DFT results

Compound & Symmetry & System & Method & Remark & Result & experimental value \\
\hline
CuAu-I Ga$_{0.5}$Al$_{0.5}$As & - & - & r2SCAN & - & static permittivity 11.7 & - \\
AlMgSr$_{6}$ & I4/mmm, #139 & - & r2SCAN & - & field gradient Vzz (Mg) -0.38 ×10²¹ V/m²; field gradient's asymmetry (Mg) 0.00; quadrupole coupling size (Mg) 1.83 MHz; highest NQR line (Mg) 0.550 MHz; field gradient Vzz (Al) 0.38 ×10²¹ V/m²; field gradient's asymmetry (Al) 0.00 & - \\
GaInTiY & F-43m, #216 & at the lattice parameters of YScInGa & HSE06 & - & calculated band gap 0.00 eV & - \\
Cr2CN & Pmm2 & - & r2SCAN & - & log moment slope with log volume 9.25; hydrostatic bulk modulus 331 GPa & - \\
CrSbS$_{3}$ & Pnma, #62 & absolute temperature 600 K & r2SCAN+rVV10 & - & frequency below which heat is carried in 100 nm grains (50%) 86 cm-1; frequency below which heat is carried in 100 nm grains (90%) 189 cm-1 & - \\
In3Ga4P6As & R3m & +3% biaxial strain in the (0001) plane & DSH & - & calculated smallest direct gap 1.242 eV & - \\
ZnAg$_{2}$Sr$_{3}$Ba$_{3}$ & Amm2, #38 & - & r2SCAN & elastically unstable & elastic constant (C44) -1.3 GPa; elastic constant (C55) 10.0 GPa; elastic constant (C66) 11.8 GPa & - \\
As$_{2}$Te$_{3}$ & P-1, #2 & - & HSE06+D3(BJ) & - & calculated widest gap near the Fermi level 0.291 eV; calculated gap between filled and empty levels 0.291 eV & As2Te3 (amorphous): optical gap = 0.82 eV (298 K, Tauc extrapolation, quadratic law, optical absorption) \\
C6H12O2N2 & P-1 & - & r2SCAN+rVV10 & - & mean Bader basin volume (C) 7.0 Å³; mean Bader basin volume (H) 5.0 Å³; mean Bader basin volume (O) 15.9 Å³; mean Bader basin volume (N) 15.6 Å³ & - \\
VCuAu$_{2}$Te$_{4}$ & P-42m, #111 & - & r2SCAN & - & mean electron mass 1.62 electron masses & - \\
Co$_{3}$FeB$_{4}$ & Pm, #6 & - & r2SCAN & - & resistivity times mean free path along worst axis 37.4 ×10⁻¹⁶ Ω m²; spin polarisation of current -81 % & - \\
Al$_{2}$Co$_{3}$W & P4/mmm, #123 & - & r2SCAN & doubtful: two programs disagree under PBEsol & extinction coefficient at 589 nm 3.229 & - \\
RhMo$_{4}$V$_{5}$ & P4/mmm, #123 & - & r2SCAN & - & shear modulus 72.9 GPa; Young's modulus 199 GPa; Poisson ratio 0.36; density 8.69 g/cm³; hydrostatic bulk modulus 239 GPa; universal anisotropy index 0.93 & - \\
LaIrGa3 & I4mm & - & HSE06 & - & elastic constant C33 144.1 GPa; elastic constant C44 30.74 GPa; Poisson's ratio (Hill average) 0.353; longitudinal speed of sound in a polycrystal 3.824 km/s; transverse speed of sound in a polycrystal 1.821 km/s; elastic Debye temperature 224.4 K & - \\
Ti$_{2}$ULi$_{6}$N$_{6}$ & P-31m, #162 & - & r2SCAN & - & quadrupole coupling size (Ti) 2.20 MHz; highest NQR line (Ti) 0.471 MHz; field gradient Vzz (N) -1.74 ×10²¹ V/m²; field gradient's asymmetry (N) 0.19; quadrupole coupling size (N) 0.859 MHz; highest NQR line (N) 0.685 MHz & - \\
V$_{3}$MoP$_{6}$O$_{24}$ & P1, #1 & - & HSE06 & - & calculated least direct gap 0.76 eV & - \\
Ga$_{0.8125}$Al$_{0.1875}$N/Ga$_{0.1875}$Al$_{0.8125}$N heterojunction grown on GaN(0001) & - & - & HSE06 + SOC & this method failed a lab check: barrier for holes & hole barrier from the first layer into the second 0.295 eV & - \\
Bi$_{3}$AsS$_{6}$ & Cmc2$_{1}$, #36 & - & HSE06 & - & calculated least direct gap 2.08 eV; calculated band gap with spin-orbit coupling 1.39 eV; calculated least direct gap with spin-orbit coupling 1.44 eV & - \\
Cd2Cu2SiGe & P-6m2 & - & PBEsol & - & elastic constant C33 93.10 GPa; elastic constant C44 6.78 GPa; Poisson's ratio (Hill average) 0.400 & - \\
AlNi$_{7}$Ca$_{2}$P$_{3}$ & I-4m2, #119 & - & r2SCAN & - & colour CIELAB (L*) 78; colour CIELAB (a*) -2; colour CIELAB (b*) 6; colour CIELAB (C*) 6 & - \\
C13H14AgClN2O4S2 & P-1 & - & r2SCAN+rVV10 & - & mean Bader basin volume (Cl) 5.5 Å³ & - \\
ZnCd$_{2}$SeTe$_{2}$ & Cm, #8 & - & HSE03 & - & calculated smallest direct gap 1.367 eV & - \\
VTaBaO$_{6}$ & P3, #143 & - & r2SCAN shifted to the HSE06 gap & - & refractive index at long wavelengths 2.06; electronic permittivity 4.25; refractive index at 589 nm 2.13; birefringence at long wavelengths 0.183; birefringence at 589 nm 0.214; Abbe number 20 & - \\
monoclinic BaGeTe3 & C2/m & - & r2SCAN+rVV10 & - & elastic constant (C11) 26.9 GPa; elastic constant (C12) 15.8 GPa; elastic constant (C13) 24.1 GPa; elastic constant (C22) 53.3 GPa; elastic constant (C23) 22.3 GPa; elastic constant (C33) 33.5 GPa & - \\